Calculated properties

Task: estimate the DFT-r2SCAN result for Ta2Cr3Fe [R-3m, #166].
Answer: net moment per formula unit 3.38 μB

Q: What does DFT-r2SCAN give for K2LaPuO4 [P2/m, #10]?
A: The total spin moment per formula unit is 0.00 μB.

Task: estimate the DFT-r2SCAN result for Be4SiN4 [P3m1].
Answer: magnetic moment per formula unit 0.00 μB

Task: estimate the r²SCAN0 result for LiPF6 [P312, #149].
Answer: net moment 0.00 μB/formula unit

Task: estimate the r²SCAN+U result for LaCu3Ti4O12 [Im-3] (remark: the magnetic order is undecided).
Answer: magnetic moment 2.0 μB per formula unit

Task: estimate the PBE+U result for EuPd2As2 [P4/mmm, #123] (remark: another spin order may be lower).
Answer: total magnetic moment 7.01 μB/formula unit

Q: What does DFT-r2SCAN give for La2MnTiS6 [Fm-3m, #225] (remark: another spin order may be lower)?
A: The total spin moment is 4.69 μB/formula unit.

Task: estimate the DFT-r2SCAN result for Co2OsGe4 [I4_122, #98].
Answer: net moment 0.00 μB/formula unit